DFT (r2SCAN) gives Pb2HgO2Cl2 in C2/m an average distance d_avg from Pb to the 3 nearest atoms of 2.396 angstrom.